Computed values

PBEsol on HSE06 bands+SOC gives hole-type charge carriers in 3R-GaSe a conductivity mass at 300 K (a) of 1.4 m_e and a conductivity mass at 300 K (c) of 0.15 m_e.
PBEsol on HSE06 bands gives negative charge carriers (e⁻) in A-type Y2O3 a conductivity mass at 300 K (a) of 0.75 m_e and a conductivity mass at 300 K (c) of 1.0 m_e.